| Compound | Method | Shortest distance across [Å] |
|---|---|---|
| Ba2In2O5 (100) grown on monoclinic Ga2O3 (100) | r²SCAN+rVV10 | 1.85 |